Calculated properties

LaMgNiAl (space group #38) | r²SCAN | unit cell volume 327.4 Å³ | number of formula units Z 4
MoAlB4 (space group #71) | GGA-PBEsol | unit cell volume (12 atoms) 101.7 Å³ | volume per atom 8.478 Å³